First-principles data

Crystal; Space group; Theory; Result
Ra2P2Se6; P2_1/c, #14; r2SCAN+rVV10; "unit cell volume 590.8 Å³; number of atoms in the cell 20; volume per atom 29.54 Å³"
GeZrO4; Cmmm, #65; PET-MAD-S 1.6 (machine-learned potential); "conventional cell volume (Z = 2) 132.9 Å³; volume per atom 11.08 Å³"
zincblende copper(II) oxide; -; PBE; "volume of the conventional unit cell 94.33 Å³; number of formula units Z 4"
gallium(III) arsenide; -; PBEsol; unit cell volume (8 atoms) 184.2 Å³